Formula, Symmetry, Case, Functional, Volume [Å³/atom]
LiSc2NbO6, R3, -, DFT (r2SCAN), 12
Ga15Sn8IrO40, Pm, -, r2SCANh, 12
Mg2Pd3Ga, P-3m1, -, r2SCAN+SOC, 15
ordered Ge0.25Si0.75, I-42d, -1.5% uniaxial strain parallel to [100], GFN1-xTB (tight binding), 22
ordered MgS0.25Se0.75, Pmm2, -, DFT (r2SCAN), 25
LaNi2NO5, P1, -, r2SCAN+U, 13
Na3Tl3MnI8, R-3m, -, r2SCAN+U+rVV10, 39
MgRuP, Pnma, -, DFT (r2SCAN), 15
Li2BaP2, Fmmm, -, DFT-PBEsol, 20
SrMgNiGe2, I-4m2, -, DFT (r2SCAN), 20
Ca3La3Rh3PdPt2, C2, -, hybrid DFT (HSE06), 23
C22H10Cl2F2O4, P21/c, -, r2SCAN+rVV10, 11
P2H, C2/m, -, r2SCAN+rVV10, 17
Zr3Ti3Mo4Te3Se7S10, P3, -, r2SCAN+rVV10, 23
Pd2Cu2Sn, I4mm, -, DFT-PBEsol, 15
HfTaNbSi6, P2, -, PET-OMAD-S (machine-learned potential), 15